compound	space group	system	method	result
W₂O₃(PO₄)₂	Pnma	Nb_{W}, site 4c at 0.2 0.25 0.6	r²SCAN with HSE06 band edges	zero phonon line (electron capture at charge 0) 2.45 eV; relaxation energy (electron capture at charge 0) 1.57 eV; mean phonon energy (electron capture at charge 0) 79 meV; lower bound on the Huang Rhys factor (electron capture at charge 0) 19.9; classical barrier to nonradiative capture (electron capture at charge 0) 0.12 eV
Hf₂SeS₃	P-3m1	-	r²SCAN+rVV10	rms displacement at 298 K (Hf, c) 0.122 Å; rms displacement at 298 K (Hf, perpendicular to c) 0.077 Å; rms displacement at 298 K (Se, c) 0.097 Å; rms displacement at 298 K (Se, perpendicular to c) 0.087 Å; rms displacement at 298 K (S, c) 0.100 Å; rms displacement at 298 K (S, perpendicular to c) 0.086 Å